Within HSE06 hybrid DFT, Ni$_2$FeY$_3$ in P4/mmm is found to have a unit cell volume (6 atoms) of 114.2 Å³.
Within DFT (PBEsol), Ni$_4$PdCo$_2$Mn in P$\bar{4}$m2 is found to have a unit cell volume of 89.34 Å³ and a number of atoms in the cell of 8.